First-principles data

Task: estimate the r2SCAN shifted to the HSE06 gap result for NaLi3MnH6 in R-3m.
Answer: long-wavelength refractive index 1.78, clamped-ion dielectric permittivity ε(∞) 3.17, n(589 nm) 1.84, double refraction at long wavelengths 0.006, birefringence Δn at 589 nm 0.012 and photon energy at which the direct absorption coefficient reaches 1 μm⁻¹ 2.65 eV

Task: estimate the BEEF-vdW result for L12 CrPt3 in Pm-3m.
Answer: m_spin(Cr) 3.10 μB and m_spin(Pt) 0.00 μB
As measured, CrPt3 (Pm-3m) has an ordered moment of 2.22 μB (for Cr, 300 K, ordered alloy) and an ordered moment of 0.27 μB (Cu3Au (L1_2) type, for Pt, 298 K, antiparallel to Cr moment, neutron diffraction).

Q: What does HSE give for interstitial bismuth in Bi2Si2O7 in C2/m?
A: The (1+/3+) level relative to the valence band maximum is 1.41 eV and the (1+/3+) level's depth below the conduction band minimum is 2.07 eV.

Task: estimate the r2SCAN+rVV10 result for KLiReBr6 in P-31c.
Answer: magnitude of the Re spin magnetic moment with spin-orbit coupling 1.92 μB

Q: What does r²SCAN give for La3RhS2 in I4/mmm?
A: The ΔH_f is -1.85 eV per atom.

Q: What does r2SCAN+rVV10 give for AgInO2(01-12) covered by Sr2Nb5O9(001)?
A: The shortest interatomic distance across the interface is 2.37 angstrom and the dipole potential step across the interface is -2.53 eV.

Task: estimate the r²SCAN result for Dy3GaO6 in Cmc21.
Answer: highest electromechanical coupling k² in the thickness-shear mode 1.7 %, highest transverse thin-film piezoelectric coefficient e_31,f 0.39 C m⁻² and highest figure of merit for piezoelectric energy harvesting 1.3 GPa

Q: What does PET-OMAD-S (machine-learned potential) give for SrCa2As2P in Amm2?
A: The speed of sound (shear waves, polycrystal) is 2.719 km s⁻¹ and the Debye temperature from elastic wave velocities is 303.0 K.

Task: estimate the r²SCAN result for PdAu6Zn2 in C2/m.
Answer: distance between the nearest palladium and zinc atoms 2.69 angstrom, distance between the nearest gold and zinc atoms 2.71 angstrom and distance between the nearest palladium and gold atoms 2.81 angstrom

Q: What does r2SCAN+rVV10 give for SnSe(100) (Pnma) covered by body-centered cubic W(110)?
A: The shortest interatomic distance across the interface is 2.55 angstrom and the dipole potential step across the interface is 0.57 eV.

Task: estimate the r2SCAN with HSE06 band edges result for C on As's site in MgAs2 in I4122.
Answer: (0/1+) level relative to the valence band maximum 0.30 eV, (0/1+) level's depth below the conduction band minimum 1.18 eV, (1-/0) level relative to the valence band maximum 0.55 eV and (1-/0) level's depth below the conduction band minimum 0.94 eV

Q: What does HSEsol give for defect chalcopyrite ZnGa2Te4 in I-4?
A: The static relative permittivity is 11.1.

Task: estimate the vdW-DF3-opt1 result for ZrSnTi2Te8 in C2/m.
Answer: ΔH_f -0.57 eV per atom

Task: estimate the r²SCAN result for Mg5PdAg2 in Pbam.
Answer: colour parameter L* 91, a* value 0.00, CIE 1976 b* coordinate 4 and C*_ab 4

Task: estimate the HSE result for neutral interstitial hydrogen in ordered PbS0.5Se0.5 in Cm (36-atom cell, chemical potentials of the pure elements) (remark: doubtful: it includes the strain energy of another functional's geometry).
Answer: E_form 1.21 eV

Task: estimate the HSE result for an oxygen-site vacancy in Al2Si2O7 in C2/c (crystallographic site 8f, atomic coordinates (0.21, 0.42, 0.11)) (remark: further charges may be stable).
Answer: (0/2+) level relative to the valence band maximum 3.53 eV and (0/2+) level's depth below the conduction band minimum 3.66 eV

Task: estimate the HSE result for Rb4Mn3SnCl12 in Im-3m.
Answer: maximum absolute site-projected moment within Mn spheres 4.42 μB

Q: What does PBEsol+DMFT give for RhAl3 in Cmcm?
A: The largest paramagnetic-state d-shell local moment at long times is 0.000 μB, the highest instantaneous on-site magnetic moment of the d electrons is 1.121 μB and the m*/m_band is 1.029.

Q: What does r²SCAN give for Li2B2S5 in Cmcm?
A: The magnetization M is 0.00 Bohr magnetons per atom.

Task: estimate the HSE result for LaAgO2 in P2/c.
Answer: calculated band gap E_g 3.03 eV

Q: What does r2SCAN+rVV10 give for R-3m TlBiTe2(10-14) on P42/mnm MgSb2O6(100)?
A: The work of separation per unit area is 0.810 J/m^2, the shortest interatomic distance across the interface is 2.33 angstrom and the dipole potential step across the interface is -1.47 eV.

Task: estimate the r2SCAN+rVV10 result for BaAl2O4(0001) covered by Ti(0001) (remark: this method failed a lab check: work of separation).
Answer: work of separation per unit area 2.50 J/m^2

Q: What does r²SCAN give for K3OsO4(OH)2 in P21/m?
A: The density of states effective mass for electrons is 12 m0, the N_C (300 K) is 9.9e+20 cm^-3, the energy offset of the next same-spin conduction band is 0.00 eV, the energy offset to the CBM of the other spin channel is 0.16 eV, the hole eff. mass is 13 m0 and the valence-band density-of-states effective mass is 7.4 m0.

Task: estimate the HSE result for ordered Ca3Sb0.5As1.5 in Cmc21.
Answer: calculated smallest direct band-gap energy E_g,dir 1.38 eV, calculated fundamental gap including spin–orbit effects 1.25 eV and calculated direct band gap with SOC 1.30 eV

Q: What does HSE give for phosphorus replacing silicon complexed with a silicon-on-nitrogen antisite in β-Si3N4 in P63/m (remark: P_Si–Si_N(+2) can rearrange into a lower defect; the host may rearrange around P_Si–Si_N(+2); P_Si–Si_N can rearrange into a lower defect)?
A: The complex binding energy for Fermi level at the valence band maximum (positive means attraction) is 0.16 eV.

Q: What does r²SCAN give for LaPtZn2Ge in Imm2?
A: The mean Bader charge on lanthanum atoms is 1.58 e, the mean Bader charge on platinum atoms is -1.18 e, the mean Bader charge on zinc atoms is 0.03 e and the mean Bader charge on germanium atoms is -0.46 e.

Q: What does r²SCAN give for Ba2SrFeN3 in Pm?
A: The average volume per atom is 21.5 A^3/atom.

Task: estimate the PET-OMat-S (machine-learned potential) result for PtCo4Ni3 in P3m1.
Answer: ΔH_f 0.04 eV per atom

Q: What does r²SCAN give for La2Ni4InAs3 in P-4m2?
A: The plasma energy ħω_p is 3.74 eV, the root-mean-square Fermi velocity is 4.45 ×10⁵ m/s, the product of resistivity and mean free path is 16.6 ×10⁻¹⁶ Ω m², the smallest principal plasma frequency is 3.11 eV, the maximum plasma energy ħω_p is 4.02 eV and the resistivity–mean free path product along the best axis is 14.3 ×10⁻¹⁶ Ω m².

Q: What does r²SCAN give for ZnInGaAsPS in Cm?
A: The shear modulus G is 37 GPa and the Young's modulus E is 95 GPa.

Q: What does r2SCAN+rVV10 give for K3NaU3S8 in R-3m?
A: The VBM offset between the two spin channels is 1.41 eV and the spin splitting between the conduction band edges is 0.92 eV.

Q: What does PET-OMAD-S (machine-learned potential) give for ordered MgS0.5Se0.5 in R-3m?
A: The average volume per atom is 18.8 A^3/atom.